Calculations on monoclinic Y₄NiCu₃ (Pm) with r2SCAN yield a mean Bader charge (Y) of 1.48 e, a mean Bader charge (Ni) of -1.67 e and a mean Bader charge (Cu) of -1.42 e.